ZnAu2MgLa [I-4m2]
functional: r2SCAN
abs(CQ) for Mg: 4.59 MHz
max. NQR freq. (Mg): 1.38 MHz
Vzz at the Zn nucleus: -2.73 ×10²¹ V/m²
EFG asymmetry (Zn): 0.00
abs(CQ) for Zn: 8.05 MHz
max. NQR freq. (Zn): 2.42 MHz

ordered BaI0.5Cl1.5 [P-4m2]
functional: r²SCAN+rVV10
abs(CQ) for I: 54.7 MHz
max. NQR freq. (I): 16.4 MHz

Cs2KCl3 [P-3m1]
functional: r²SCAN+rVV10
abs(CQ) for K: 1.48 MHz
max. NQR freq. (K): 0.741 MHz

GaSr [Pnma]
functional: r2SCAN
abs(CQ) for Ga: 14.1 MHz
max. NQR freq. (Ga): 8.12 MHz

NiMnO2F2 [P2/c]
functional: r²SCAN+U
abs(CQ) for Mn: 31.8 MHz
max. NQR freq. (Mn): 9.53 MHz
Vzz at the O nucleus: -10.4 ×10²¹ V/m²
EFG asymmetry (O): 0.25
abs(CQ) for O: 6.45 MHz
max. NQR freq. (O): 1.91 MHz

Cu2AgTlBr4 [I222]
functional: r²SCAN+rVV10
abs(CQ) for Cu: 37.1 MHz
max. NQR freq. (Cu): 18.7 MHz
Vzz at the Br nucleus: 14.8 ×10²¹ V/m²
EFG asymmetry (Br): 0.84
abs(CQ) for Br: 111 MHz
max. NQR freq. (Br): 61.5 MHz

CoS [P6_3/m]
functional: r2SCAN
abs(CQ) for S: 6.89 MHz
max. NQR freq. (S): 3.55 MHz

WTaMnO6 [P4_2nm]
functional: r²SCAN+U
abs(CQ) for Ta: 1754 MHz
max. NQR freq. (Ta): 339 MHz
Vzz at the W nucleus: -6.12 ×10²¹ V/m²
EFG asymmetry (W): 0.06

Ba3RhB3O9 [R-3]
functional: r2SCAN
abs(CQ) for B: 2.67 MHz
max. NQR freq. (B): 1.34 MHz

Ba2Pd4Ge3Bi [P-4m2]
functional: r2SCAN
abs(CQ) for Bi: 535 MHz
max. NQR freq. (Bi): 89.2 MHz

ordered In0.5Al0.5F2 [I4/mcm]
functional: r2SCAN
abs(CQ) for Al: 7.38 MHz
max. NQR freq. (Al): 2.21 MHz

CuNiSe4 [C2/m]
functional: r2SCAN
abs(CQ) for Ni: 1.71 MHz
max. NQR freq. (Ni): 0.889 MHz

NbS2Cl2 [C2/m]
functional: r²SCAN+rVV10
abs(CQ) for Cl: 23.3 MHz
max. NQR freq. (Cl): 13.2 MHz

BaGa3Al4 [P4/mmm]
functional: r2SCAN
abs(CQ) for Al: 6.16 MHz
max. NQR freq. (Al): 1.82 MHz

AlAg6MgBa2 [R-3m]
functional: r2SCAN
abs(CQ) for Mg: 10.9 MHz
max. NQR freq. (Mg): 3.28 MHz
Vzz at the Ag nucleus: -7.91 ×10²¹ V/m²
EFG asymmetry (Ag): 0.63
Vzz at the Al nucleus: 2.11 ×10²¹ V/m²
EFG asymmetry (Al): 0.00

AlMg2La3 [P-3m1]
functional: r2SCAN
abs(CQ) for Al: 0.396 MHz
max. NQR freq. (Al): 0.119 MHz

Mn2Ni3Ga [P-3m1]
functional: r2SCAN
abs(CQ) for Ga: 3.22 MHz
max. NQR freq. (Ga): 1.61 MHz

In4Au2EuCa [Amm2]
functional: r2SCAN
abs(CQ) for Eu: 216 MHz
max. NQR freq. (Eu): 60.5 MHz

CuNi2Sr2 [R-3m]
functional: r²SCAN+rVV10
abs(CQ) for Ni: 18.1 MHz
max. NQR freq. (Ni): 9.05 MHz
Vzz at the Cu nucleus: 4.27 ×10²¹ V/m²
EFG asymmetry (Cu): 0.00
abs(CQ) for Cu: 22.7 MHz
max. NQR freq. (Cu): 11.4 MHz

MnHf4 [I4/m]
functional: r2SCAN
abs(CQ) for Mn: 6.14 MHz
max. NQR freq. (Mn): 1.84 MHz

BiNaGeO4 [Pnma]
functional: r2SCAN
abs(CQ) for Bi: 144 MHz
max. NQR freq. (Bi): 23.3 MHz
Vzz at the Ge nucleus: 6.99 ×10²¹ V/m²
EFG asymmetry (Ge): 0.87
abs(CQ) for Ge: 33.1 MHz
max. NQR freq. (Ge): 5.17 MHz

PtIrSr2N [P4/mmm]
functional: r2SCAN
abs(CQ) for N: 2.37 MHz
max. NQR freq. (N): 1.77 MHz

InY3O [P-1]
functional: r²SCAN+rVV10
abs(CQ) for O: 0.591 MHz
max. NQR freq. (O): 0.163 MHz

AlNi2Sc4Ge4 [C2/m]
functional: r2SCAN
abs(CQ) for Al: 2.42 MHz
max. NQR freq. (Al): 0.672 MHz

NiTi2 [I4/mcm]
functional: r2SCAN
abs(CQ) for Ni: 1.19 MHz
max. NQR freq. (Ni): 0.593 MHz

SrGeP [P4/nmm]
functional: r²SCAN+rVV10
abs(CQ) for Ge: 89.9 MHz
max. NQR freq. (Ge): 15.0 MHz
Vzz at the P nucleus: 5.20 ×10²¹ V/m²
EFG asymmetry (P): 0.00

Ta2Mn2Ba6Na2O17 [P-3m1]
functional: r²SCAN+U
abs(CQ) for Mn: 0.891 MHz
max. NQR freq. (Mn): 0.267 MHz
Vzz at the Ta nucleus: 0.145 ×10²¹ V/m²
EFG asymmetry (Ta): 0.00
abs(CQ) for Ta: 11.1 MHz
max. NQR freq. (Ta): 2.39 MHz

ZrCrAs2 [P-3m1]
functional: r2SCAN
abs(CQ) for Cr: 5.44 MHz
max. NQR freq. (Cr): 2.72 MHz
Vzz at the As nucleus: 1.13 ×10²¹ V/m²
EFG asymmetry (As): 0.00
abs(CQ) for As: 8.50 MHz
max. NQR freq. (As): 4.25 MHz

Hf2TiNiCu2Al3 [Amm2]
functional: r2SCAN
abs(CQ) for Ti: 21.5 MHz
max. NQR freq. (Ti): 4.50 MHz
Vzz at the Ni nucleus: -3.65 ×10²¹ V/m²
EFG asymmetry (Ni): 0.10
abs(CQ) for Ni: 14.3 MHz
max. NQR freq. (Ni): 7.16 MHz

Nb4HfCo2Se12 [C2/m]
functional: r²SCAN+rVV10
abs(CQ) for Hf: 2805 MHz
max. NQR freq. (Hf): 596 MHz

KCeMgBr6 [P-31c]
functional: r²SCAN+U
abs(CQ) for Mg: 0.542 MHz
max. NQR freq. (Mg): 0.163 MHz
Vzz at the Br nucleus: -9.84 ×10²¹ V/m²
EFG asymmetry (Br): 0.51
abs(CQ) for Br: 73.4 MHz
max. NQR freq. (Br): 38.2 MHz

Pd3Zn2Al2 [R-3m]
functional: r2SCAN
abs(CQ) for Al: 9.62 MHz
max. NQR freq. (Al): 2.88 MHz